DFT results

G₀W₀@PBEsol run on HfMgZr (space group I4mm), start: PBEsol finished: lifetime of electrons at 2 eV by G0W0 from PBEsol = 4.6 fs, inelastic mean free path of electrons at 2 eV by G0W0 from PBEsol = 1.5 nm, lifetime of holes at 2 eV by G0W0 from PBEsol = 3.1 fs, inelastic mean free path of holes at 2 eV by G0W0 from PBEsol = 1.1 nm, inelastic mean free path of electrons at 5 eV by G0W0 from PBEsol = 0.4 nm